Computed values

crystal & space group & case & theory & result \\
\hline
V5Re4 & I4/mmm & - & DFT-r2SCAN & reflectivity (450 nm) 56 %; reflectivity (550 nm) 53 %; reflectivity (633 nm) 54 %; reflectivity (650 nm) 54 % \\
Ga2Al2BP5 & R3m & +1.5% biaxial strain in (10-10), no Poisson relaxation & DFT-PBEsol & frequency of the lowest Γ-point optical mode (negative values denote imaginary frequencies) 65.57 1/cm \\
BaAu2F12 & P-4m2 & p-type carriers & HSE06 + SOC & Seebeck coefficient at 600 K and a carrier concentration of 1e+18 cm⁻³ 786 μV/K; Seebeck coefficient at 600 K and a carrier concentration of 1e+19 cm⁻³ 588 μV/K; Seebeck coefficient at 600 K and a carrier concentration of 1e+20 cm⁻³ 390 μV/K; Seebeck coefficient at 600 K and a carrier concentration of 1e+21 cm⁻³ 197 μV/K \\
RhPtCu2Te8 & C2/m & - & DFT-HSE06 & ΔE_f -0.29 eV/atom \\
La2Np2O9 & P-1 & 237Np nuclear gamma resonance (NGR) spectrum & DFT-r2SCAN & average isomer shift relative to NpAl2 -59 mm/s \\
GaAl4P4As & R3m & +2.4% shear strain between [0001] and [11-20] & DFT-HSE06 & calculated band-gap energy 1.99 eV \\
rhombohedral BaTiO3 & - & Co incorporated on the Ba sublattice & r2SCAN with HSE06 band edges & number of unpaired electrons in the +2 charge state 3; number of unpaired electrons in the +1 charge state 4; number of unpaired electrons in the 0 charge state 3; number of unpaired electrons in the -1 charge state 2 \\
Co8Sn & R-3 & double counting: fixed, bands: r2scan, kelvin: 600 & r2SCAN+DMFT at 600 K with a fixed double counting & DMFT magnetic-ion character of the band-edge states (lesser of the two edge values, 0 if there is no gap or a broad band defines it) 0.00 % \\